Computed values

Task: estimate the r²SCAN+U result for MgPdV2O6 in C2/m.
Answer: unit cell volume 274.8 Å³ and number of atoms in the cell 20

Q: What does HSE give for BaSr3Ga4Si4 in #187?
A: The unit cell volume is 296.8 Å³ and the number of formula units Z is 1.

Task: estimate the r²SCAN result for Ga2AlP3 in #156.
Answer: unit cell volume (Z = 2) 244.4 Å³ and volume per atom 20.36 Å³

Q: What does r²SCAN+rVV10 give for CsMn2Cl6 in P-1?
A: The unit cell volume (36 atoms) is 952.2 Å³ and the volume per atom is 26.45 Å³.

Q: What does GGA-PBEsol give for MnHgBr2 in #12?
A: The unit cell volume (Z = 2) is 227.5 Å³.

Task: estimate the r²SCAN+U result for NiPtGeO5 in Cc.
Answer: unit cell volume 328.3 Å³ and number of atoms in the cell 32

Q: What does PET-OMAD-S+D3(BJ) (machine-learned potential) give for C5H4N2O3S2 in #2?
A: The unit cell volume is 331.1 Å³ and the number of atoms in the cell is 32.

Q: What does r²SCAN+D3(BJ)-ATM give for Ca6In2O in Fm-3m?
A: The unit cell volume is 969.4 Å³, the number of atoms in the cell is 36 and the volume per atom is 26.93 Å³.

Task: estimate the LDA result for Cu3AlGa2O6 in #12.
Answer: unit cell volume 246.0 Å³, number of atoms in the cell 24 and volume per atom 10.25 Å³

Task: estimate the PET-OMAD-S (machine-learned potential) result for ScHfZr3 in #8.
Answer: unit cell volume (10 atoms) 220.6 Å³

Q: What does r²SCAN+rVV10 give for KCeAgS3 in #63?
A: The unit cell volume is 593.3 Å³ and the number of formula units Z is 4.

Task: estimate the GGA-PBEsol result for CsO3Cl in #160.
Answer: unit cell volume (hexagonal axes) 292.6 Å³, number of atoms in the cell 15 and volume per atom 19.51 Å³

Task: estimate the GGA-PBEsol result for BiGaF6 in R-3.
Answer: unit cell volume (hexagonal axes) 366.9 Å³ and number of formula units Z 3

Task: estimate the HSE result for CsCaBN2 in #119.
Answer: unit cell volume (Z = 2) 247.4 Å³

Task: estimate the r²SCAN+rVV10 result for IrSn2 in #225.
Answer: unit cell volume 255.2 Å³ and number of formula units Z 4

Task: estimate the r²SCAN result for CaN in #12.
Answer: unit cell volume 280.6 Å³ and number of formula units Z 8

Task: estimate the PET-OMAD-S (machine-learned potential) result for SnPbS2 in #129.
Answer: unit cell volume 197.4 Å³ and number of atoms in the cell 8

Q: What does r²SCAN give for SrPt2Sn4 in Pnma?
A: The unit cell volume (Z = 4) is 641.8 Å³ and the volume per atom is 22.92 Å³.

Q: What does GGA-PBEsol give for Ti4CdAlC2 in #187?
A: The unit cell volume (Z = 1) is 112.8 Å³ and the volume per atom is 14.10 Å³.

Q: What does GFN1-xTB (tight binding) give for ordered In0.125Ga0.75Al0.125N in #8?
A: The unit cell volume is 427.6 Å³ and the number of atoms in the cell is 32.

Q: What does r²SCAN give for NdFeSi3 in I4mm?
A: The unit cell volume is 164.2 Å³ and the number of atoms in the cell is 10.

Task: estimate the r²SCAN result for HfRh4Zn2 in #65.
Answer: unit cell volume 403.8 Å³ and number of formula units Z 4

Q: What does OFR2 give for MnAg2 in #129 (remark: not the ground state)?
A: The unit cell volume (6 atoms) is 94.98 Å³.

Q: What does r²SCAN give for BaRh2Cd in #59?
A: The unit cell volume is 203.8 Å³, the number of formula units Z is 2 and the volume per atom is 25.47 Å³.

Q: What does r²SCAN give for RbB2O3F in #150?
A: The unit cell volume is 178.4 Å³ and the number of formula units Z is 2.

Q: What does MACE-MPA-0 (machine-learned potential) give for In3RhGa2 in Immm?
A: The unit cell volume is 249.7 Å³ and the number of atoms in the cell is 12.

Q: What does PBE+D3(BJ) give for ScBN2 in #146?
A: The unit cell volume (hexagonal axes) is 419.7 Å³ and the number of formula units Z is 9.

Task: estimate the GGA-PBE result for InGa3N4 in Pm.
Answer: unit cell volume 102.3 Å³, number of formula units Z 1 and volume per atom 12.78 Å³

Task: estimate the r²SCAN result for Cu2ZnSiSe2Te2 in #5.
Answer: unit cell volume 380.1 Å³ and number of formula units Z 2

Task: estimate the GGA-PBEsol result for GeSb2Te4 in #119.
Answer: unit cell volume (Z = 2) 426.8 Å³

Task: estimate the r²SCAN result for Mn4NiSb5 in #187.
Answer: unit cell volume 414.2 Å³ and number of formula units Z 2

Task: estimate the HSE result for Ni3InSnSe2 in R-3m.
Answer: unit cell volume (hexagonal axes) 358.4 Å³, number of formula units Z 3 and volume per atom 17.07 Å³